Simulation summary

| Compound | Space group | Method | Bulk modulus [GPa] |
|---|---|---|---|
| Y2SiSe | P4/mmm | PET-OMAD-S (machine-learned potential) | 73 |